{"compound": "Ni₈Sn", "space_group": "I4/mmm, #139", "system": "+1.5% biaxial strain parallel to (001)", "method": "hybrid DFT (HSE06)", "remark": "doubtful: it relaxed to a cell whose proportions differ from the given one's by over 8%", "DOS within ~0.2 eV of EF [states/eV per atom]": 0.360, "spin polarization near the Fermi level [%]": -32.81, "max. atomic spin moment ms [μB]": 0.812, "strain energy [meV atom⁻¹]": 4.925, "mean in-plane stress σ∥ (positive = tensile) [GPa]": 3.963}